Simulation summary

compound, symmetry, theory, remark, result
TaSiC2, P63mc, SevenNet-0 (machine-learned potential), doubtful: it relaxed to a cell whose proportions differ from the given one's by over 8%, unit-cell volume (8 atoms) 96.10 Å³; volume per atom 12.01 Å³
RbSbP2, Fd-3m, SevenNet-l3i5 (machine-learned potential), -, unit-cell volume (Z = 8) 1376 Å³
beta-ZrSi, Cmcm, MS2, -, unit-cell volume (8 atoms) 139.9 Å³
Ra2SrCaBr8, C2/m, HISS, -, unit-cell volume 868.5 Å³; number of formula units Z 2
Sc4MgMn, F-43m, r2SCAN meta-GGA, -, unit-cell volume (Z = 16) 2202 Å³
Fr2AgScBr2Cl4, I4/mmm, r2SCAN meta-GGA, -, unit-cell volume 618.9 Å³; number of atoms in the cell 20
ZrSiO4, Cmmm, WC, -, unit-cell volume (12 atoms) 123.4 Å³; volume per atom 10.29 Å³
Ta4CoCu3Al4, Amm2, GGA-PBEsol, -, unit-cell volume 337.6 Å³; number of atoms in the cell 24